Q: What does r²SCAN give for Sr2(CN2)Cl2 (space group C2/m)?
A: The volume of the unit cell is 296.8 Å³ and the number of atoms in the cell is 14.

Task: estimate the r²SCAN result for S3 Sn1 Sr2 (space group C2/c).
Answer: volume of the unit cell (24 atoms) 650.3 Å³

Task: estimate the PET-OMat-S (machine-learned potential) result for Hf3 O8 Si1 (space group Immm).
Answer: volume of the unit cell (Z = 2) 275.5 Å³

Task: estimate the r²SCAN result for As1 Ca3 La2 Sb3 (space group P6$_{3}$/mcm).
Answer: volume of the unit cell 574.0 Å³ and number of atoms in the cell 18